{"formula": "hexagonal GaCo3Mg2(10-10) surface", "sg": "P63/mmc, hexagonal", "case": "d_slab = 8.4 Å", "xc": "DFT (r2SCAN)", "remark": "doubtful: it includes the strain energy of another functional's geometry", "γ_surf [J/m^2]": 1.76}
{"formula": "monoclinic GaLuAg2Se2Te2", "sg": "C2, monoclinic", "xc": "DFT (PBEsol)", "remark": "doubtful", "average ε∞": 8.815, "mean long-wavelength refractive index": 2.969}
{"formula": "tetragonal Ag2LiPS4", "sg": "I-4, tetragonal", "xc": "r²SCAN shifted to the HSE06 gap", "long-wavelength limit of the optical refractive index n∞": 2.34, "ε∞": 5.46, "index of refraction at 589 nm": 2.46, "Δn(λ → ∞)": 0.059, "birefringence at 589 nm": 0.073, "Abbe value": 14}
{"formula": "Ca10InNb5O24", "sg": "P1", "xc": "DFT (r2SCAN)", "convex hull distance ΔE_hull [meV atom⁻¹]": 13, "cohesive energy Ec [eV/atom]": 6.23, "ρ [g/cm3]": 4.45}
{"formula": "orthorhombic ScLuB4", "sg": "Pmmm, orthorhombic", "xc": "DFT (r2SCAN)", "V/N [Å3/atom]": 10.6}
{"formula": "tetragonal CaSi2", "sg": "P42/mnm, tetragonal", "xc": "DFT (r2SCAN)", "formation energy per atom [eV/atom]": 0.34, "experiment": "CaSi2 (C12, R-3m): formation enthalpy -151 kJ/mol, or -0.522 eV/atom (298 K)"}
{"formula": "tetragonal Ga4CuIr3", "sg": "I4/mmm, tetragonal", "xc": "DFT (r2SCAN)", "worst-axis ρ0λ [×10⁻¹⁶ Ω m²]": 34.6}
{"formula": "K2MnW3O12", "sg": "R-3m", "xc": "r²SCAN+U", "effective mass of electrons [mₑ]": 0.59}